{"formula": "orthorhombic AuSc3Zn", "sg": "Cmcm, No. 63", "xc": "DFT (r2SCAN)", "DOS at E_F with SOC [per eV per atom]": 0.55}
{"formula": "monoclinic Co3RhTe8", "sg": "C2/m, No. 12", "xc": "r2SCAN+rVV10", "DOS at E_F with SOC [per eV per atom]": 0.46}
{"formula": "hexagonal Hf2Mn3Si", "sg": "P63/mmc, No. 194", "xc": "DFT (r2SCAN)", "DOS at E_F with SOC [per eV per atom]": 0.66, "atomization energy per atom with SOC [eV per atom]": 4.81}
{"formula": "monoclinic BaSb3", "sg": "C2/m, No. 12", "xc": "r2SCAN+rVV10", "DOS at E_F with SOC [per eV per atom]": 0.12}
{"formula": "tetragonal Br2O2Re", "sg": "I4/mmm, No. 139", "xc": "r2SCAN+rVV10", "DOS at E_F with SOC [per eV per atom]": 0.48}
{"formula": "La3Pt2Ag2Ge4", "sg": "Immm", "xc": "DFT (r2SCAN)", "DOS at E_F with SOC [per eV per atom]": 0.57}
{"formula": "trigonal Ba3O9PaZr2", "sg": "P-3m1, No. 164", "xc": "DFT (r2SCAN)", "DOS at E_F with SOC [per eV per atom]": 0.21}
{"formula": "rhombohedral Ca3HfN8Ta3", "sg": "R-3m, No. 166", "xc": "DFT (r2SCAN)", "DOS at E_F with SOC [per eV per atom]": 0.15, "atomization energy per atom with SOC [eV per atom]": 6.34}
{"formula": "tetragonal BaMg2Pt2", "sg": "I4/mmm, No. 139", "xc": "DFT (r2SCAN)", "DOS at E_F with SOC [per eV per atom]": 0.36}
{"formula": "rhombohedral AgBPdPt", "sg": "R3m, No. 160", "xc": "DFT (r2SCAN)", "DOS at E_F with SOC [per eV per atom]": 0.21}
{"formula": "tetragonal AuHfZr", "sg": "I4mm, No. 107", "xc": "DFT (r2SCAN)", "DOS at E_F with SOC [per eV per atom]": 0.37}
{"formula": "orthorhombic IrSi2Sr", "sg": "Cmcm, No. 63", "xc": "DFT (r2SCAN)", "DOS at E_F with SOC [per eV per atom]": 0.41}
{"formula": "tetragonal Co3MnSi4U2", "sg": "P-4m2, No. 115", "xc": "DFT (r2SCAN)", "DOS at E_F with SOC [per eV per atom]": 0.70}
{"formula": "PtAuSn6", "sg": "C2/m", "xc": "DFT (r2SCAN)", "DOS at E_F with SOC [per eV per atom]": 0.49}
{"formula": "tetragonal B4Co4HfZr", "sg": "P4/mmm, No. 123", "xc": "DFT (r2SCAN)", "DOS at E_F with SOC [per eV per atom]": 0.32, "atomization energy per atom with SOC [eV per atom]": 6.11}
{"formula": "trigonal Au7Pd4Pt", "sg": "P-3m1, No. 164", "xc": "DFT (r2SCAN)", "DOS at E_F with SOC [per eV per atom]": 0.49}
{"formula": "rhombohedral Al4Pd3Pt", "sg": "R3, No. 146", "xc": "DFT (r2SCAN)", "DOS at E_F with SOC [per eV per atom]": 0.23}
{"formula": "Ra2YIrO6", "sg": "Fm-3m", "xc": "DFT (r2SCAN)", "DOS at E_F with SOC [per eV per atom]": 0.28}
{"formula": "MgPt3O8", "sg": "R-3m", "xc": "r2SCAN+rVV10", "DOS at E_F with SOC [per eV per atom]": 0.12, "atomization energy per atom with SOC [eV per atom]": 4.35}
{"formula": "orthorhombic IrNb6W", "sg": "Amm2, No. 38", "xc": "DFT (r2SCAN)", "DOS at E_F with SOC [per eV per atom]": 0.52, "atomization energy per atom with SOC [eV per atom]": 6.74}
{"formula": "tetragonal SiTa3", "sg": "P42/n, No. 86", "xc": "DFT (r2SCAN)", "DOS at E_F with SOC [per eV per atom]": 0.49, "atomization energy per atom with SOC [eV per atom]": 7.29}
{"formula": "tetragonal Au2Pd3Pt", "sg": "P4/mmm, No. 123", "xc": "DFT (r2SCAN)", "DOS at E_F with SOC [per eV per atom]": 0.89}
{"formula": "tetragonal Al6AuGaLa2", "sg": "P4mm, No. 99", "xc": "DFT (r2SCAN)", "DOS at E_F with SOC [per eV per atom]": 0.25}
{"formula": "tetragonal Al5IrRh4", "sg": "P4/mmm, No. 123", "xc": "DFT (r2SCAN)", "DOS at E_F with SOC [per eV per atom]": 0.22, "atomization energy per atom with SOC [eV per atom]": 5.67}
{"formula": "monoclinic Ag3Br6I2Mo", "sg": "C2/m, No. 12", "xc": "r2SCAN+U+rVV10", "DOS at E_F with SOC [per eV per atom]": 0.47}
{"formula": "hexagonal BaPtSb", "sg": "P-6m2, No. 187", "xc": "r2SCAN+rVV10", "DOS at E_F with SOC [per eV per atom]": 0.68}
{"formula": "monoclinic N5Sr2W2", "sg": "C2/m, No. 12", "xc": "DFT (r2SCAN)", "DOS at E_F with SOC [per eV per atom]": 0.13}
{"formula": "tetragonal AsAuZr4", "sg": "P4/mcc, No. 124", "xc": "DFT (r2SCAN)", "DOS at E_F with SOC [per eV per atom]": 0.68}
{"formula": "trigonal InTe2Ti", "sg": "P-3m1, No. 164", "xc": "r2SCAN+rVV10", "DOS at E_F with SOC [per eV per atom]": 0.37}
{"formula": "Cr2VTe4", "sg": "C2/m", "xc": "DFT (r2SCAN)", "DOS at E_F with SOC [per eV per atom]": 0.34}
{"formula": "tetragonal Rh5SnZn4", "sg": "P4/mmm, No. 123", "xc": "DFT (r2SCAN)", "DOS at E_F with SOC [per eV per atom]": 0.30}
{"formula": "hexagonal LiPrSn", "sg": "P63mc, No. 186", "xc": "DFT (r2SCAN)", "DOS at E_F with SOC [per eV per atom]": 0.19}